First-principles data

Crystal	Symmetry	Functional	V/N [Å3/atom]
Sr2Ca4SeTe5	No. 12	PET-OMAD-S+D3(BJ) (machine-learned potential)	30.1